DFT results

compound & space group & method & result \\
\hline
LiKSe$_{6}$At$_{2}$ & R3 & hybrid DFT (HSE06) & lowest optical phonon at the zone centre (negative if imaginary) -53.33 cm⁻¹ \\
TlEr$_{2}$Cu$_{3}$S$_{5}$ (thallium erbium copper sulfide) & Cmcm & DFT (r2SCAN) & bulk modulus 65 GPa \\